DFT results

Mg3Se2Te in Cc, vacancy on the magnesium sublattice, site 4a at 0.03 0.41 0.02 by r2SCAN+rVV10 with HSE06 band edges => unpaired electron count at charge +2 0.00, unpaired electron count at charge 0 0.00, unpaired electron count at charge -1 1, unpaired electron count at charge -2 0.00
Cu2RbS4V in Ama2, vacancy on the copper sublattice, site 4a at 0 0 0.26 by r2SCAN with HSE06 band edges => unpaired electron count at charge 0 1, unpaired electron count at charge -1 0.00
C13H8AgF3N2O3S2 in P-1, F vacancy, site 2i at 0.33 0.92 0.91 by r2SCAN+rVV10 with HSE06 band edges => unpaired electron count at charge 0 1, unpaired electron count at charge -1 0.00
BeMgSe2 in I-42d, vacancy on the beryllium sublattice by r2SCAN with HSE06 band edges => unpaired electron count at charge -1 1, unpaired electron count at charge -2 0.00